{"compound": "WMo7Ta", "space_group": "Imm2", "method": "DFT (r2SCAN)", "average DOS within approximately ±0.4 eV of the Fermi level [states/eV per atom]": 0.484, "ΔE_mix vs. I4/mmm TaW8 and I4/mmm TaMo8 [meV per atom]": -3.671}
{"compound": "NbTi2Mg", "space_group": "P4/mmm", "system": "substitutional Hf on the Ti site (Hf_{Ti}), on 1 of 16 sublattice sites", "method": "DFT (PBEsol)", "average DOS within approximately ±0.4 eV of the Fermi level [states/eV per atom]": 1.255}
{"compound": "V5Ge3", "space_group": "P63/mcm", "method": "DFT (r2SCAN)", "remark": "doubtful", "average DOS within approximately ±0.4 eV of the Fermi level [states/eV per atom]": 0.693, "near-EF spin polarization [%]": 13.70, "maximum atom-resolved spin moment [μ_B]": 1.117}
{"compound": "Cr2C", "space_group": "I4/mcm", "method": "WC", "average DOS within approximately ±0.4 eV of the Fermi level [states/eV per atom]": 0.885}
{"compound": "PdBaSi", "space_group": "P213", "method": "DFT (PBEsol)", "average DOS within approximately ±0.4 eV of the Fermi level [states/eV per atom]": 0.335}
{"compound": "VBe12", "space_group": "I4/mmm", "method": "WC", "average DOS within approximately ±0.4 eV of the Fermi level [states/eV per atom]": 0.233, "near-EF spin polarization [%]": 0.43, "maximum atom-resolved spin moment [μ_B]": 0.377}
{"compound": "Al6AuBa", "space_group": "P4/mmm", "system": "neutral Al self-interstitial (Al_{i}), 32-atom supercell", "method": "hybrid DFT (HSE06)", "average DOS within approximately ±0.4 eV of the Fermi level [states/eV per atom]": 0.233}
{"compound": "Ta2FeIr2NiZn2", "space_group": "P-4m2", "method": "BEEF-vdW", "average DOS within approximately ±0.4 eV of the Fermi level [states/eV per atom]": 0.472}
{"compound": "ordered SnCd2Se0.5Te2.5", "space_group": "P3m1", "method": "DFT (r2SCAN)", "remark": "doubtful", "average DOS within approximately ±0.4 eV of the Fermi level [states/eV per atom]": 0.205}
{"compound": "CuNiCoTi", "space_group": "F-43m", "system": "substitutional Rh on the Ni site (Rh_{Ni}), on 1 of 8 sublattice sites", "method": "HSEsol", "average DOS within approximately ±0.4 eV of the Fermi level [states/eV per atom]": 0.220}
{"compound": "ordered Zr0.75Ti0.25Se3", "space_group": "Cm", "method": "rev-vdW-DF2", "average DOS within approximately ±0.4 eV of the Fermi level [states/eV per atom]": 0.151, "ΔE_mix vs. P21/m ZrSe3 and P21/m TiSe3 [meV per atom]": 7.393}
{"compound": "PtPd2Nb", "space_group": "I4/mmm", "method": "DFT (PBEsol)", "average DOS within approximately ±0.4 eV of the Fermi level [states/eV per atom]": 0.518, "maximum phonon frequency at Γ (simulation cell) [cm-1]": 222.3, "ΔE_mix vs. I4/mmm NbPd3 and I4/mmm NbPt3 [meV per atom]": -11.51}